DFT results

LaMnIn4 in Pmma by r²SCAN => nearest neighbours (Mn–In) 2.67 Å, nearest neighbours (La–Mn) 3.19 Å
Cu15Zn4Si in P4/mmm by r²SCAN => nearest neighbours (Cu–Cu) 2.51 Å, nearest neighbours (Cu–Si) 2.51 Å, nearest neighbours (Cu–Zn) 2.56 Å
K3Mn2Br8 in R-3m by r2SCAN+U+rVV10 => nearest neighbours (Mn–Br) 2.44 Å, nearest neighbours (K–Br) 3.12 Å
SrPt2Bi2 in P21/m by r2SCAN+rVV10 => nearest neighbours (Pt–Bi) 2.72 Å, nearest neighbours (Sr–Pt) 3.14 Å
RbV2Br8 in P-1 by r2SCAN+U+rVV10 => nearest neighbours (V–Br) 2.30 Å, nearest neighbours (Rb–Br) 3.47 Å
Th6RuTe2 in P-62m by r2SCAN+rVV10 => nearest neighbours (Th–Ru) 2.87 Å, nearest neighbours (Th–Te) 3.26 Å
InAsSe in Pnma by r2SCAN+rVV10 => nearest neighbours (As–As) 2.57 Å, nearest neighbours (In–As) 2.60 Å, nearest neighbours (In–Se) 2.62 Å
Rh4Si5 in P21/m by r²SCAN => nearest neighbours (Rh–Si) 2.30 Å
MoRuSi in Pnma by r²SCAN => nearest neighbours (Ru–Si) 2.35 Å, nearest neighbours (Mo–Si) 2.62 Å
Ba3In8Sn3 in Immm by r²SCAN => nearest neighbours (In–In) 2.91 Å, nearest neighbours (In–Sn) 3.02 Å, nearest neighbours (Ba–Sn) 3.63 Å, nearest neighbours (Ba–In) 3.67 Å
KBa2AcS4 in P2/m by r2SCAN+rVV10 => nearest neighbours (Ac–S) 3.00 Å, nearest neighbours (Ba–S) 3.12 Å, nearest neighbours (K–S) 3.13 Å
Fr4ZrSe4 in I-42m by r2SCAN+rVV10 => nearest neighbours (Zr–Se) 2.54 Å, nearest neighbours (Fr–Se) 3.69 Å